First-principles data

Q: What does r2SCAN give for a self-trapped electron in Ag$_{3}$Cu$_{3}$P$_{2}$S$_{8}$ (P1) (remark: no self-trapped carrier was found)?
A: The trapping energy is 0.00 eV.